Formula, Space group, Method, Cell volume (Z = 1) [Å³], Volume per atom [Å³]
NaGeP, "P3m1, #156", r2SCAN-L, 65.06, 21.69